Computed values

MACE-MPA-0 (machine-learned potential) gives Li2RhInO4 [P-3m1] a unit-cell volume (8 atoms) of 105.2 Å³.